We ran r2SCAN meta-GGA on TaMoN [P4/nmm] and found that its r²SCAN fraction of the positive part of CTE(300 K) compensated by modes with γ_i < 0 is 0.00 % and its mean linear thermal expansion coefficient at 300 K within the full quasi-harmonic approximation (r2SCAN) is 5.4 ppm/K.